[r²SCANh] silicon hexaboride (SiB6) in Pm-3m: unit cell volume (7 atoms) = 70.07 Å³